{"formula": "GaAuS3", "sg": "Cc", "xc": "PBEsol", "unit-cell volume (20 atoms) [Å³]": 415.8}
{"formula": "Mg2Cd2Se3Te", "sg": "Cm", "xc": "PET-MAD-S 1.6 (machine-learned potential)", "unit-cell volume [Å³]": 466.2, "number of formula units Z": 2}
{"formula": "Ca2Ir3Sn", "sg": "R-3m", "xc": "rMS-RPBEl", "unit-cell volume (hexagonal axes, 18 atoms) [Å³]": 346.8}
{"formula": "LaBiS", "sg": "P4/nmm", "xc": "PBEsol", "unit-cell volume (Z = 2) [Å³]": 161.8, "volume per atom [Å³]": 26.97}
{"formula": "marcasite-type IrN2", "xc": "HSE06", "unit-cell volume (6 atoms) [Å³]": 53.70, "volume per atom [Å³]": 8.949}
{"formula": "RbVN2", "sg": "Fd-3m", "xc": "PBEsol+SOC", "unit-cell volume [Å³]": 556.5, "number of formula units Z": 8}
{"formula": "NbMn4Co", "sg": "F-43m", "xc": "GAM", "remark": "doubtful", "unit-cell volume (24 atoms) [Å³]": 320.7, "volume per atom [Å³]": 13.36}
{"formula": "LaAlO3", "sg": "P-6m2", "xc": "LDA", "unit-cell volume (5 atoms) [Å³]": 79.97}
{"formula": "InNbF6", "sg": "Fm-3m", "xc": "r2SCAN", "unit-cell volume (Z = 4) [Å³]": 808.1}
{"formula": "Ba2SrB6O12", "sg": "R-3c", "xc": "r2SCAN", "unit-cell volume (hexagonal axes) [Å³]": 1670, "number of formula units Z": 6, "volume per atom [Å³]": 13.25}
{"formula": "Ti2S3", "sg": "R3m", "xc": "vdW-DF3-opt2", "unit-cell volume (hexagonal axes, 15 atoms) [Å³]": 262.5}
{"formula": "ScGaAl2O6", "sg": "P-3m1", "xc": "r2SCAN", "unit-cell volume [Å³]": 99.58, "number of formula units Z": 1, "volume per atom [Å³]": 9.958}